Simulation summary

crystal; symmetry; method; remark; result
Hg3BeS4; P-43m, No. 215; DFT (PBEsol); -; volume of the conventional unit cell (Z = 1) 175.5 Å³
Zn3Se2Te; P31m; N12; -; "unit cell volume 292.4 Å³; number of formula units Z 2; volume per atom 24.36 Å³"
NaYTe4O10; P42/nbc; r2SCAN+D4; -; "volume of the unit cell (Z = 4) 1068 Å³; volume per atom 16.68 Å³"
Zn2CoMn; P4/mmm, No. 123; r2SCAN meta-GGA; -; volume of the unit cell (Z = 1) 51.28 Å³
AlAgCuTa; F-43m, No. 216; r2SCAN meta-GGA; -; "unit cell volume 247.4 Å³; number of atoms in the cell 16"
TiHf2N4; Pnma, No. 62; r2SCAN meta-GGA; -; "unit-cell volume (28 atoms) 314.7 Å³; volume per atom 11.24 Å³"
Ag2SiSTe2; Cmc21, No. 36; DFT (PBEsol); -; unit cell volume (24 atoms) 621.5 Å³
UB2; P6/mmm, No. 191; optB86b-vdW; -; volume of the unit cell (Z = 1) 33.00 Å³
InAlCdSeTe3; P1, No. 1; MS0; -; unit cell volume (7 atoms) 229.7 Å³
Cs2TeSOF4; Cm, No. 8; SevenNet-l3i5+D3(BJ) (machine-learned potential); -; cell volume V (Z = 2) 405.9 Å³
MgCdRh2Ge; Cm; N12; -; "unit cell volume 169.7 Å³; number of atoms in the cell 10"
SrNiSnGe2; I4mm; BEEF-vdW; -; cell volume V (Z = 2) 219.2 Å³
Al3In2AuSc3; P-62m, No. 189; TM; -; cell volume (Z = 1) 175.8 Å³
In2Pd6Sb; P-62m, No. 189; r2SCAN meta-GGA; -; "volume of the unit cell 153.5 Å³; number of atoms in the cell 9; volume per atom 17.05 Å³"
SnPd7P2; Fmmm, No. 69; DFT (PBEsol); doubtful: it relaxed to a cell whose proportions differ from the given one's by over 8%; unit-cell volume (40 atoms) 607.9 Å³
Pb3Si5; Pmm2, No. 25; DFT (PBEsol); -; unit cell volume (Z = 1) 212.4 Å³